formula	space group	theory	result	experiment
germanium-I	-	PET-OMat, harmonic, on a structure that the potential relaxed and DFT didn't	TO phonon at Γ 277 cm⁻¹; LO phonon at Γ 277 cm⁻¹	zone-centre TO phonon 303 cm⁻¹ (diamond), zone-centre LO phonon 300 cm⁻¹ (298 K, Raman)
zinc-blende HgSe	F-43m	optB86b-vdW	TO phonon at Γ 118 cm⁻¹	zone-centre TO phonon 121 cm⁻¹ (cubic)